Task: estimate the r2SCAN with HSE06 band edges result for sulfur at the chlorine position (S_Cl) in Ca₂VO₄Cl (Pbcm) (Δμ at the growth limit of lowest defect ΔHf).
Answer: charge-state +3 formation energy (EF at the VB maximum) -2.34 eV, charge-state +2 formation energy (EF at the VB maximum) -1.63 eV, charge-state +1 formation energy (EF at the VB maximum) -0.57 eV, charge-state 0 formation energy (EF at the VB maximum) 1.18 eV and charge-state -1 formation energy (EF at the VB maximum) 3.90 eV

Task: estimate the r2SCAN with HSE06 band edges result for an arsenic-site vacancy (VAs) in CuPt-ordered GaAlAs₂ (3a site at x = 0, y = 0, z = 0.62, growth conditions giving the lowest defect formation energy) (remark: further charges may be stable).
Answer: charge-state +3 formation energy (EF at the VB maximum) 1.90 eV, charge-state +2 formation energy (EF at the VB maximum) 2.17 eV, charge-state +1 formation energy (EF at the VB maximum) 2.23 eV, charge-state 0 formation energy (EF at the VB maximum) 3.05 eV, charge-state -1 formation energy (EF at the VB maximum) 3.79 eV and charge-state -2 formation energy (EF at the VB maximum) 5.30 eV

Q: What does r2SCAN with HSE06 band edges give for antisite lithium on the aluminum sublattice (LiAl) in half-Heusler LiAlGe (Δμ at the growth limit of lowest defect ΔHf)?
A: The charge-state 0 formation energy (EF at the VB maximum) is 0.90 eV, the charge-state -1 formation energy (EF at the VB maximum) is 0.92 eV and the charge-state -2 formation energy (EF at the VB maximum) is 1.00 eV.

Q: What does r2SCAN with HSE06 band edges give for a native oxygen interstitial (Oᵢ) in post-aragonite BaCO₃ (Δμ at the growth limit of lowest defect ΔHf) (remark: further charges may be stable)?
A: The charge-state 0 formation energy (EF at the VB maximum) is 3.50 eV, the charge-state -1 formation energy (EF at the VB maximum) is 5.56 eV and the charge-state -2 formation energy (EF at the VB maximum) is 7.88 eV.

Q: What does r2SCAN with HSE06 band edges give for titanium at the tantalum position (TiTa) in LuTaO₄ (I4₁/a) (Δμ at the growth limit of lowest defect ΔHf) (remark: further charges may be stable)?
A: The charge-state +1 formation energy (EF at the VB maximum) is 0.66 eV, the charge-state -1 formation energy (EF at the VB maximum) is 2.63 eV and the charge-state -2 formation energy (EF at the VB maximum) is 7.70 eV.

Q: What does r2SCAN with HSE06 band edges give for Al on Zr's site in tetragonal SrZrO3 (I4/mcm) (in the growth that favours it most) (remark: The perfect crystal gains by a distortion that a defect or a carrier set off in another calculation, so it is probably unstable at 0 K, and these numbers are for the undistorted form)?
A: The charge-state +2 formation energy (EF at the VB maximum) is -0.30 eV, the charge-state +1 formation energy (EF at the VB maximum) is 0.62 eV, the charge-state 0 formation energy (EF at the VB maximum) is 1.59 eV and the charge-state -1 formation energy (EF at the VB maximum) is 2.80 eV.

Task: estimate the r2SCAN+rVV10 with HSE06 band edges result for promethium at the cadmium position (PmCd) in Mg₂CdSeS₂ (Cmc2₁) (Δμ at the growth limit of lowest defect ΔHf) (remark: further charges may be stable).
Answer: charge-state +1 formation energy (EF at the VB maximum) -1.26 eV and charge-state -1 formation energy (EF at the VB maximum) 5.30 eV

Q: What does r2SCAN with HSE06 band edges give for a magnesium-site vacancy (VMg) in Mg₂InPN₄ (Pmn2₁) (equilibrated with the crystal's decomposition phases)?
A: The charge-state +4 formation energy (EF at the VB maximum) is 2.97 eV, the charge-state +1 formation energy (EF at the VB maximum) is 4.35 eV, the charge-state -1 formation energy (EF at the VB maximum) is 5.38 eV and the charge-state -2 formation energy (EF at the VB maximum) is 7.12 eV.